First-principles data

Within PET-OMat-S (machine-learned potential), Fe3O6Te (#146) is found to have a volume of the conventional unit cell (hexagonal axes, 30 atoms) of 353.2 Å³.